Calculated properties

At the DFT-r2SCAN level, monoclinic Pd$_8$Cu$_2$Te (C2/m) shows an average Pd Bader charge of -0.12 e, an average Cu Bader charge of 0.27 e and an average Te Bader charge of 0.44 e.